First-principles data

KCu2S2 [I4/mmm] (wavelength: 1064, thickness: 10) was studied in DFT (PBEsol), where its a* (+ red, − green) equals -19, its CIELAB b* equals 20, its CIE 1976 a,b chroma equals 28, its solar absorption efficiency of a flat surface equals 69 %, its visible light transmission (VLT) at 10 nm film thickness equals 70 % and its width of the hyperbolic energy window equals 0.16 eV.